First-principles data

When scandium aluminum telluride (ScAl₂Te₄) (space group R3̄m) is calculated with optB88-vdW, the magnetic moment is 0.00 μB/formula unit.
We ran r²SCAN on pyrochlore holmium digermanate (remark: 4f moments left out) and found that its magnetic moment is 0.00 μB/formula unit.
When CrV3O8 (space group Cm) is calculated with r²SCAN+U, the magnetic moment is 5.00 μB/formula unit.
When thallium manganese selenide (Tl₂MnSe₂) (space group C2/m) is calculated with r²SCAN+rVV10, the magnetic moment is 0.00 μB/formula unit.
When Sc₅Mo₂ intermetallic (space group C2/m) is calculated with r²SCAN, the magnetic moment is 0.00 μB/formula unit.
When Mg₂PtGa intermetallic (space group P6₃/mmc) is calculated with r²SCAN, the magnetic moment is 0.00 μB/formula unit.
We ran r²SCAN+rVV10 on strontium hafnium selenide (SrHf₂Se₄) (space group P2/m) and found that its magnetic moment is 0.00 μB/formula unit.
We ran r²SCAN+rVV10 on AuSbF2 (space group I4/mcm) and found that its magnetic moment is 0.00 μB/formula unit.
We ran r²SCAN on potassium lanthanum zirconium sulfide (KLaZr₂S₆) (space group C2/m) and found that its magnetic moment is 0.00 μB/formula unit.
We ran r²SCAN+U on chromium dichloride (CrCl₂) (space group Pnnm) and found that its magnetic moment is 0.00 μB/formula unit.
We ran LDA on lanthanum nickel titanium oxide (La₂NiTiO₆) (space group P4/mmm) and found that its magnetic moment is 0.00 μB/formula unit.
We ran r²SCAN on titanium molybdenum nitride (TiMo₃N₄) (space group Amm2) and found that its magnetic moment is 0.00 μB/formula unit.
When francium copper nickel fluoride (Fr₂Cu₃NiF₁₀) (space group P1̄) is calculated with r²SCAN+U, the magnetic moment is 1.00 μB/formula unit.
We ran r²SCAN+rVV10 on Cs₂OsO₄Cl₂ (space group R3m) and found that its magnetic moment is 0.00 μB/formula unit.
We ran r²SCAN on TbNi₂GeP (space group I4mm) (remark: 4f moments left out) and found that its magnetic moment is 0.00 μB/formula unit.
When magnesium cadmium tungsten oxide (MgCd₂WO₆) (space group C2/m) is calculated with r²SCANh, the magnetic moment is 0.00 μB/formula unit.
When yttrium niobium beryllium sulfide (Y₂NbBe₄S) (space group R3m) is calculated with r²SCAN, the magnetic moment is 0.00 μB/formula unit.
When osmium gallium arsenide (OsGa₂As₆) (space group P1̄) is calculated with r²SCAN, the magnetic moment is 0.00 μB/formula unit.
When rubidium chromium chloride (RbCrCl₃) (space group Cmcm) is calculated with HSE, the magnetic moment is 0.00 μB/formula unit.
When iron palladium antimonide (Fe₂PdSb₆) (space group P2₁/c) is calculated with r²SCAN, the magnetic moment is 0.00 μB/formula unit.
When La₂SbTe₃ (space group P4/nmm) is calculated with r²SCAN+rVV10, the magnetic moment is 0.00 μB/formula unit.
We ran HSE on NaCuFeTeSe (space group P3m1) (remark: another spin order may be lower) and found that its magnetic moment is 3.99 μB/formula unit.
We ran r²SCAN on MnCu5Ge2 (space group Amm2) (remark: not the ground state) and found that its magnetic moment is 3.97 μB/formula unit.
We ran r²SCAN on NaLiCrF5 (space group P-1) (remark: another spin order may be lower) and found that its magnetic moment is 3.00 μB/formula unit.